Q: What does r²SCAN give for YCo$_{2}$Ga (R-3m)?
A: The electric field gradient (EFG) V$_{zz}$ at gallium nuclei is 12.1 ×10²¹ V/m², the (V$_{xx}$ − V$_{yy}$)/V$_{zz}$ at the Ga site is 0.00, the magnitude of the Ga quadrupole coupling constant is 50.0 MHz and the highest pure quadrupole resonance frequency of gallium is 25.0 MHz.

Q: What does r²SCAN give for Gd3YAl4O12 (Pm)?
A: The electric field gradient (EFG) V$_{zz}$ at yttrium nuclei is -6.75 ×10²¹ V/m² and the (V$_{xx}$ − V$_{yy}$)/V$_{zz}$ at the Y site is 0.30.

Task: estimate the r2SCAN+rVV10 result for C$_{2}$H$_{6}$GaI$_{3}$Se (P2$_{1}$/c).
Answer: electric field gradient (EFG) V$_{zz}$ at gallium nuclei 2.09 ×10²¹ V/m², (V$_{xx}$ − V$_{yy}$)/V$_{zz}$ at the Ga site 0.16, magnitude of the Ga quadrupole coupling constant 8.64 MHz, highest pure quadrupole resonance frequency of gallium 4.34 MHz, electric field gradient (EFG) V$_{zz}$ at selenium nuclei -31.5 ×10²¹ V/m² and (V$_{xx}$ − V$_{yy}$)/V$_{zz}$ at the Se site 0.72

Q: What does r²SCAN give for SrZnOTe (Pnma)?
A: The electric field gradient (EFG) V$_{zz}$ at tellurium nuclei is -16.8 ×10²¹ V/m² and the (V$_{xx}$ − V$_{yy}$)/V$_{zz}$ at the Te site is 0.28.

Task: estimate the r2SCAN+rVV10 result for C$_{10}$H$_{9}$N$_{3}$O$_{2}$S (P-1).
Answer: electric field gradient (EFG) V$_{zz}$ at sulfur nuclei 5.04 ×10²¹ V/m², (V$_{xx}$ − V$_{yy}$)/V$_{zz}$ at the S site 0.07, magnitude of the S quadrupole coupling constant 8.46 MHz and highest pure quadrupole resonance frequency of sulfur 4.24 MHz

Task: estimate the r²SCAN result for SrCa$_{2}$FeH$_{8}$ (P-3m1).
Answer: electric field gradient (EFG) V$_{zz}$ at strontium nuclei -1.76 ×10²¹ V/m², (V$_{xx}$ − V$_{yy}$)/V$_{zz}$ at the Sr site 0.00, magnitude of the Sr quadrupole coupling constant 13.0 MHz, highest pure quadrupole resonance frequency of strontium 2.16 MHz, electric field gradient (EFG) V$_{zz}$ at calcium nuclei -0.12 ×10²¹ V/m² and (V$_{xx}$ − V$_{yy}$)/V$_{zz}$ at the Ca site 0.00

Q: What does r²SCAN give for Au$_{2}$PdAl (Cmcm)?
A: The electric field gradient (EFG) V$_{zz}$ at palladium nuclei is 6.15 ×10²¹ V/m², the (V$_{xx}$ − V$_{yy}$)/V$_{zz}$ at the Pd site is 0.55, the magnitude of the Pd quadrupole coupling constant is 98.2 MHz, the highest pure quadrupole resonance frequency of palladium is 27.9 MHz, the electric field gradient (EFG) V$_{zz}$ at aluminum nuclei is -1.59 ×10²¹ V/m² and the (V$_{xx}$ − V$_{yy}$)/V$_{zz}$ at the Al site is 0.02.

Task: estimate the r2SCAN+U result for CuLi₆B₄O₁₀ (P1̄).
Answer: electric field gradient (EFG) V$_{zz}$ at copper nuclei -11.5 ×10²¹ V/m², (V$_{xx}$ − V$_{yy}$)/V$_{zz}$ at the Cu site 0.03, magnitude of the Cu quadrupole coupling constant 61.0 MHz and highest pure quadrupole resonance frequency of copper 30.5 MHz